Calculated properties

B1 ZnO
functional: PET-OMat-S (machine-learned potential)
volume of the conventional unit cell: 81.78 Å³
number of atoms in the cell: 8
volume per atom: 10.22 Å³